Computed values

Compound, Space group, Theory, Remark, Total spin moment per formula unit [μB]
tetragonal CuBe2AlTe4, I-4, DFT-r2SCAN, -, 0.00
triclinic MgRu2O8, P1, r²SCAN+rVV10, -, 2.00
ThCr2Si2-type BaCo2As2, -, DFT-r2SCAN, other calculations of this phase find no net moment, 1.24
cubic NaPaO3, Im-3, DFT-r2SCAN, -, 0.00
tetragonal GaSn2Sb, I-42d, r²SCAN+rVV10, -, 0.00
tetragonal Hf2N, P42/mnm, DFT-PBEsol, -, 0.00
MgCd2ZnTe4, I-4, r²SCAN+rVV10, -, 0.00
rhombohedral NaTaO3, R3c, DFT-r2SCAN, -, 0.00
hexagonal Sc2AlB6, P6/mmm, DFT-r2SCAN, -, 0.00
rhombohedral AlSiSe3, R-3, r²SCAN+rVV10, -, 0.00
tetragonal Sr2MnMoO6, I4/m, vdW-DF-cx, doubtful; other calculations of this phase find no net moment, 1.68
tetragonal Pr2SbO2, I4/mmm, DFT-r2SCAN, 4f moments left out, 0.00
tetragonal BaPdH2, P42/mmc, DFT-r2SCAN, -, 0.00
tetragonal Nb2Mo, I4/mmm, DFT-r2SCAN, -, 0.00
LaMnSiN, P4/nmm, DFT-PBEsol, other calculations of this phase find no net moment, 1.27
cubic CaCo3Sn4O12, Im-3, DFT-r2SCAN, another spin order may be lower, 3.0
monoclinic NiPdGe2, P21/m, DFT-r2SCAN, -, 0.00
rhombohedral Lu2HfO4S, R-3m, DFT-PBE, -, 0.00
triclinic (O2)PbF5, P-1, r²SCAN+rVV10, -, 1.00
PuSb, Fm-3m, BLYP, other calculations of this phase find no net moment, 5.00
orthorhombic Ra2SeBr2, Pnma, r²SCAN+rVV10, -, 0.00
tetragonal Zr5Te4, I4/m, DFT-PBE, -, 0.00
orthorhombic GdPdZn2Al, Imm2, PBEsol+U+SOC, another spin order may be lower, 7.23
SrLaNi2N2, Pmn21, DFT-r2SCAN, -, 0.00